[r2SCAN+rVV10] C17H15N3O4S [#2]: 2p-projected electron count per N site in the occupied bands = 3.0, occupied N 2p band center relative to the valence band maximum = -5.40 eV, 3p-projected electron count per S site in the occupied bands = 1.5, occupied S 3p band center relative to the valence band maximum = -7.80 eV
[r2SCAN] Zr6PdZn5 [#71]: resistivity–mean free path product along the worst axis = 54.6 ×10⁻¹⁶ Ω m²
[r2SCAN+D3(BJ)-ATM] Sr4Au2AsP [P2/m]: E_form = -1.1 eV atom⁻¹
[PBEsol] Hf2MnPt9 [#123], nonmagnetic calculation: a = 3.933 Å, lattice constant c = 11.84 Å, calculated density = 19.66 g cm⁻³, mean nearest-neighbour (NN) spacing = 2.753 Å
[HSE06] Rb4La3CeSe8 [#166]: calculated bandgap = 3.0 eV
[r2SCAN] ScPd4Au4 [I4/mmm]: mean atomic volume = 16 Å³/atom
[r2SCAN] CaMnSb2 [#129]: net spin moment = 0.0 μB/atom
[r2SCAN+rVV10] Er(NO3)3 [P21/c] (remark: 4f levels left out): hull distance = 0.0 meV/atom, calculated density = 3.80 g cm⁻³